{"compound": "Ba4SnGe3O12", "space_group": "P1", "system": "+2% biaxial strain in the (001) plane", "method": "DFT-HSE06", "longest Ge bond length in the first coordination shell [Å]": 1.819, "strain along the (001) plane normal [%]": -1.529}